DFT results

formula; symmetry; functional; remark; result
Ce3CmV4O16; C222; r²SCAN+U; -; "formation energy relative to the convex hull 1 meV per atom; calculated density 5.31 g cm⁻³; M_tot 10 μB per formula unit"
CsLi2AcSb2; P-3m1; r²SCAN+rVV10; -; "formation energy relative to the convex hull 0.0 meV per atom; cohesive energy (E_coh) 3.22 eV/atom; calculated density 5.12 g cm⁻³; E_form (SOC) -0.977 eV/atom"
Dion–Jacobson layered perovskite CsBa2Ta3O10; -; r2SCAN; -; "formation energy relative to the convex hull 0.0 meV per atom; cohesive energy (E_coh) 6.74 eV/atom; calculated density 7.38 g cm⁻³; E_form (SOC) -3.169 eV/atom"
MnAsO4·H2O; C2/c; r²SCAN+U; -; "formation energy relative to the convex hull 0.0 meV per atom; calculated density 3.66 g cm⁻³"
K2U3O8(TeO3)2; P-1; r2SCAN; -; "formation energy relative to the convex hull 0.0 meV per atom; cohesive energy (E_coh) 5.54 eV/atom; calculated density 5.89 g cm⁻³; E_form (SOC) -2.581 eV/atom"
Ho5ErN6; C2/m; r2SCAN; 4f levels left out; "formation energy relative to the convex hull 2 meV per atom; calculated density 10.47 g cm⁻³"
CsP15; P-1; r²SCAN+rVV10; -; "formation energy relative to the convex hull 0.0 meV per atom; cohesive energy (E_coh) 3.51 eV/atom; calculated density 2.50 g cm⁻³"
KLiU2S4; Cmcm; r2SCAN; -; "formation energy relative to the convex hull 9 meV per atom; cohesive energy (E_coh) 4.93 eV/atom; calculated density 5.47 g cm⁻³; E_form (SOC) -1.765 eV/atom"
CsFePaO5; C2/c; r²SCAN+U; -; "formation energy relative to the convex hull 162 meV per atom; calculated density 5.83 g cm⁻³; E_form (SOC) -2.509 eV/atom"
HoSbBr6; C2; r²SCAN+rVV10; 4f levels left out; "formation energy relative to the convex hull 9 meV per atom; calculated density 4.71 g cm⁻³; E_form (SOC) -1.378 eV/atom"
NaLiAs2S4; P1; r2SCAN; -; "formation energy relative to the convex hull 6 meV per atom; cohesive energy (E_coh) 3.23 eV/atom; calculated density 2.92 g cm⁻³"
lithium manganese silicate (Li2MnSiO4); Pmn21; r²SCAN+U; -; "formation energy relative to the convex hull 0.0 meV per atom; calculated density 3.19 g cm⁻³"
C7H8N2O; C2/c; r²SCAN+rVV10; -; "formation energy relative to the convex hull 167 meV per atom; cohesive energy (E_coh) 4.90 eV/atom; calculated density 1.40 g cm⁻³"
Mg4Se3S; Pm-3m; r2SCAN; -; "formation energy relative to the convex hull 24 meV per atom; cohesive energy (E_coh) 3.67 eV/atom; calculated density 3.84 g cm⁻³"
Na5V3F14; Cccm; r²SCAN+U; -; "formation energy relative to the convex hull 10 meV per atom; calculated density 3.23 g cm⁻³"
ordered Mg0.8Cd0.2S; P3m1; r2SCAN; -; "formation energy relative to the convex hull 21 meV per atom; cohesive energy (E_coh) 3.75 eV/atom; calculated density 2.65 g cm⁻³"